| crystal | space group | method | average P-site bond length (4 nearest neighbors) [angstrom] |
|---|---|---|---|
| monoclinic In$_{3}$Ga$_{4}$AlP$_{8}$ | Pm | r²SCAN | 2.438 |